Computed values

According to r²SCAN, monoclinic Ca$_2$Ni$_2$P (C2/c) has a bare conduction-electron plasma energy E$_p$ of 2.55 eV, a smallest principal value of unscreened ħω_p of 1.29 eV, a lowest plasmon frequency of 13.61 eV, a solar absorptivity of the opaque material of 50 %, a T$_{lum}$ (film thickness 10 nm) of 33 % and a hyperbolic spectral bandwidth Δ(ħω) of 0.05 eV.